With r2SCAN meta-GGA, we obtain for RuIr [P-6m2] a formation energy from the elements of -0.03 eV/atom.
Calculations on NaBiMgBr6 [P-31c] with r²SCAN+rVV10 yield an E above hull of 12 meV/atom, an E_coh of 2.92 eV/atom, a mass per unit volume of 4.47 g/cc and a heat of formation with spin-orbit effects included of -1.280 eV/atom.
Calculations on Sr8Au3In4N5 [Immm] with r2SCAN meta-GGA yield a mean Sr Bader volume of 19.8 Å3, a mean Au Bader volume of 26.8 Å3, a mean In Bader volume of 37.6 Å3 and a mean N Bader volume of 17.0 Å3.
With r2SCAN meta-GGA, we obtain for Ca10(O2)(PO4)6 [P-3] a B/G of 1.93, a speed of sound (longitudinal) of 7.09 km s⁻¹, a transverse elastic wave velocity vt of 3.92 km s⁻¹, an average sound velocity of 4.37 km s⁻¹, a Debye temperature θD of 563 K and a glass limit of κ_lat of 1.6 W m⁻¹ K⁻¹.
With r²SCAN+rVV10 with HSE06 band edges, we obtain for SiC(110) (F-43m) on SnO2(110) a hole barrier from SiC into SnO2 of 1.33 eV and an electron barrier from SnO2 into SiC of 0.705 eV.
With r²SCAN+rVV10, we obtain for ML PdSe2 contacted by Tl(0001) an unrelaxed separation energy per unit area of 0.572 J m-2, an interfacial separation d_int of 2.72 Å, a work function Φ of the contact of 3.62 eV and a change in E_vac after adding the 2D layer of 0.820 eV.
With BLYP, we obtain for TlGaCl2F4 [C2/m] (remark: doubtful: the cell and its end members may not have kept one structure) a formation energy referenced to the R-3 phases of TlGaF6 and TlGaCl6 of 13.21 meV/atom.
Calculations on CaLa2Pt4Ge3 [P-4m2] with r2SCAN meta-GGA (remark: metallic, and in good metals electrons carry most of the heat) yield a glass limit of κ_lat of 0.46 W m⁻¹ K⁻¹.
With r2SCAN meta-GGA, we obtain for SiO2 [Imma] a silicon 3p occupation number per atom of 0.9, a silicon 3p band centre (filled states only, valence band top at zero) of -4.78 eV, an oxygen 2p occupation number per atom of 5.2 and an oxygen 2p band centre (filled states only, valence band top at zero) of -2.89 eV.
Calculations on HfRuRhIn [F-43m] with SevenNet-0 (machine-learned potential) yield a volume of 16.9 Å^3/atom.
Calculations on Ti3Co4Sb3 [Imm2] with r2SCAN meta-GGA yield a mass per unit volume of 7.90 g/cc, a decomposition energy ΔEd (compound minus competing phases) of 128 meV/atom, an E_coh of 4.52 eV/atom and a DOS at the Fermi level of 0.25 per eV per atom.
Calculations on S at the F position in rutile MgF2 (at the chemical potential limit most favorable to the defect) with r²SCAN with HSE06 band edges (remark: further charges may be stable) yield a ΔHf (EF = E_VBM + Eg/2) of 3.16 eV.
With r2SCAN meta-GGA, we obtain for Cu2MgO4 [I41/a] an E above hull of 12 meV/atom, an E_coh of 4.27 eV/atom and a mass per unit volume of 5.33 g/cc.
With MACE-MPA-0 (machine-learned potential), we obtain for InCu5Sn2 [Amm2] a lowest zone-centre optic mode frequency (negative when imaginary) of 45.78 cm^-1.
Calculations on cubic GeTe(100) grown on LiZnP(110) with r²SCAN+rVV10 yield a work of separation per unit area of 0.59 J m-2, a minimum interfacial distance of 2.51 Å and a potential step due to the interface dipole of 0.29 eV.
Calculations on CaNiP2O7 [P-1] with r²SCAN+U yield an E above hull of 5 meV/atom and a mass per unit volume of 3.64 g/cc.
Calculations on FeCo2AlC [P4/mmm] with r2SCAN meta-GGA yield a maximum spin moment within an atomic sphere of 1.76 μ_B.
With r²SCAN + spin-orbit coupling, we obtain for positive charge carriers (holes) in Ag2CdSiSeS3 [Cm] (remark: The undoped crystal's own electrons and holes change the coefficient by 10 μV/K or more up to 10¹⁸ per cm³ at 900 K, and the second set's often at heavier doping and lower temperature too. Those values hang on the gap, and on giving electrons and holes the same relaxation time. r2SCAN usually makes a gap too narrow. HSE06 gives these bands a gap of 1.85 eV) a Seebeck coefficient α for a doping density of 1e+18/cm³ at 300 K of 592 μV K⁻¹, a Seebeck coefficient α for a doping density of 1e+19/cm³ at 300 K of 394 μV K⁻¹, a Seebeck coefficient α for a doping density of 1e+20/cm³ at 300 K of 200 μV K⁻¹ and a Seebeck coefficient α for a doping density of 1e+21/cm³ at 300 K of 55 μV K⁻¹.
With r2SCAN meta-GGA, we obtain for Sr4LaZn5 [P4/mmm] a magnon band width of 229 meV.
With rev-vdW-DF2, we obtain for Nb2Re2S5Te3 [P3m1] (+1% biaxial strain in the (0001) plane) a theoretical energy band gap of 0.00 eV.
With r²SCAN+rVV10, we obtain for a (10-1)-oriented Ba2GeTe2S2 surface [P21/m] (outermost layer Ba, subsurface Te and 2 S, from the bulk band edges) an E_vac − E_VBM of 4.20 eV.
With r2SCAN meta-GGA, we obtain for a (001)-oriented TiNb10 surface [C2/m] (slab thickness = 6.2 Å) an E_vac − EF of 3.77 eV.
Calculations on YPt2Ag [P4/mmm] with r2SCAN meta-GGA yield an elastic shear modulus of 58.3 GPa, a modulus of elasticity of 155 GPa, a Poisson coefficient of 0.33, a mass per unit volume of 13.6 g/cc, a bulk modulus B of 148 GPa and an elastic anisotropy (universal index) of 0.13.
With r²SCAN+rVV10, we obtain for Bi2O3 [P-421c] a net magnetization of 0.00 Bohr magnetons per atom.
With r²SCANh, we obtain for Al2CS [I-42d] a theoretical energy band gap of 2.62 eV.
With r²SCAN and HSE06, we obtain for SrMnOSe [P21/m] a frequency of the most intense IR-active phonon of 562 cm^-1, an absolute infrared intensity of the most intense band of 664 km/mol, a total infrared absorption intensity of 1560 km/mol and a highest polar LO phonon frequency of 644 cm^-1.
Calculations on Cu2HgO4 [I41/a] with HSE06 + spin-orbit coupling yield a 900 K thermoelectric power (TEP) without doping of -643 μV K⁻¹.
With r2SCAN meta-GGA, we obtain for Ti3C2N [Immm] a ħω_p (intraband, unscreened) of 5.38 eV, a lowest principal unscreened plasma frequency of 5.13 eV, a lowest volume plasmon energy Ep of 12.14 eV, a solar absorptance αs (opaque) of 51 %, a fraction of daylight transmitted by a 10-nm-thick film of 38 % and a hyperbolic bandwidth of 0.00 eV.
With r2SCAN meta-GGA, we obtain for Rb3Na2PuF9 [P-3m1] a magnitude of the Pu spin magnetic moment with spin-orbit coupling of 3.34 μ_B and a net spin moment with SOC of 3.84 μB per formula unit.
With AMSET without the carriers' screening of phonons (r²SCAN's bands fitted to HSE06's, with spin-orbit coupling), we obtain for MgZn2Sb3 [P21/c] (temperature: 600, bands: hse06, carriers: holes, doping: 19) a p-type Seebeck coefficient S (10¹⁹ cm⁻³, 600 K, AMSET) of 368 μV K⁻¹, a peak thermoelectric power factor (PF) for holes calculated with AMSET at 600 K of 33.2 μW/(cm K²), a doping-optimised p-type AMSET power factor along the most favourable axis at 600 K of 48.6 μW/(cm K²), a thermoelectric power factor (PF) anisotropy ratio, best/worst axis, with hole doping optimized for the best axis (AMSET, T = 600 K) of 1.9 and a dimensionless figure of merit at 600 K, optimized over hole concentration, for an assumed phonon thermal conductivity of 1.00.
Calculations on C6H12N5NaO5 [P-1] with r²SCAN+rVV10 yield a CB effective mass me* at 12° from the a* direction of 4.2 m_0, an effective mass of electrons at an angle of 27° to [01−1] of 26 m_0 and an effective mass of electrons at an angle of 10° to [011] of 34 m_0.
Calculations on RbTlNpBr6 [P-31c] with r²SCAN+rVV10 yield a theoretical energy band gap of 1.56 eV.